Computed values

cubic CsSrCl3 (space group Pm-3m) by HSE06 → high-frequency dielectric constant 2.45, optical index n 1.56, optical birefringence 0.000, sub-bandgap reflectance 0.048, electronic dipole polarizability 13.8 Å³ per formula unit
In2S3 (space group R-3c) by r²SCAN → high-frequency dielectric constant 7.90, ionic dielectric constant ε_ion 10.9, optical index n 2.81, optical birefringence 0.020, sub-bandgap reflectance 0.226, electronic dipole polarizability 18.6 Å³ per formula unit; vs observed: In2S3 (β, I41/amd): electronic permittivity 6.5 (300 K, n-type); In2S3 (γ, P-3m1): refractive index 3.06 (300 K, As-doped)
AgInTe2 (space group I-42d) by r²SCAN (remark: a coarse k-mesh leaves it low) → high-frequency dielectric constant 8.9; vs observed: electronic permittivity 6.48 (300 K, E perpendicular to [111])
Ga2SiO4F2 (space group Pnma) by r²SCAN → high-frequency dielectric constant 2.93, ionic dielectric constant ε_ion 4.93, optical index n 1.71, optical birefringence 0.032, sub-bandgap reflectance 0.069, electronic dipole polarizability 8.66 Å³ per formula unit